Computed values

Calculations on monoclinic cobalt monogermanide (C2/m) with r2SCAN meta-GGA yield a formation energy per atom of 0.07 eV per atom.
With r2SCAN+rVV10, we obtain for monoclinic C12H10N4O2 (C2/c) a formation energy per atom of -0.12 eV per atom.
With PET-MAD-S 1.6 (machine-learned potential), we obtain for ZrGeSSe3 (P1) (remark: doubtful: it includes the strain energy of another functional's geometry) a formation energy per atom of -0.85 eV per atom.
Calculations on cubic EuO6Ra2Rh (Fm-3m) with r2SCAN meta-GGA yield a formation energy per atom of -2.31 eV per atom.
Calculations on tetragonal Ca2MgNZn (P4/mmm) with r2SCAN meta-GGA yield a formation energy per atom of -0.52 eV per atom.
With r2SCAN meta-GGA, we obtain for Li2CrOF5 (Cm) a formation energy per atom of -2.76 eV per atom.
Calculations on Rb2Te3 (Immm) with r2SCAN+rVV10 yield a formation energy per atom of -0.87 eV per atom.
Calculations on cubic AsBaSr (F-43m) with r2SCAN+rVV10 yield a formation energy per atom of -1.07 eV per atom.
With r2SCAN meta-GGA, we obtain for monoclinic Ga5Mg2Ru3 (C2/c) a formation energy per atom of -0.29 eV per atom.
Calculations on rhombohedral C2CsInO6 (R-3) with r2SCAN meta-GGA yield a formation energy per atom of -1.73 eV per atom.
Calculations on Fe2CoPt6Ni3 (C2/m) with optPBE-vdW yield a formation energy per atom of -0.15 eV per atom.
Calculations on tetragonal RhSrZn (P4/nmm) with GGA-PBEsol yield a formation energy per atom of -0.27 eV per atom.
With GGA-PBEsol, we obtain for monoclinic Ge6SSe4Te (Cm) a formation energy per atom of -0.22 eV per atom.
Calculations on TiCu2Ga5 (I4/mmm) with GGA-PBEsol yield a formation energy per atom of -0.22 eV per atom.
Calculations on orthorhombic CrGaRu2Zn (Pmmn) with optB86b-vdW (remark: doubtful: it includes the strain energy of another functional's geometry) yield a formation energy per atom of -0.04 eV per atom.
Calculations on CaC2-type barium carbide with MS2 yield a formation energy per atom of 0.01 eV per atom. In the lab, it shows a formation enthalpy of -74.9 kJ/mol (298.15 K).